First-principles data

| Formula | Symmetry | Theory | Mean distance from the C site to its 4 nearest neighbours [Å] |
|---|---|---|---|
| ordered Sn0.5Ge0.5C2 | Cm | DFT (r2SCAN) | 1.802 |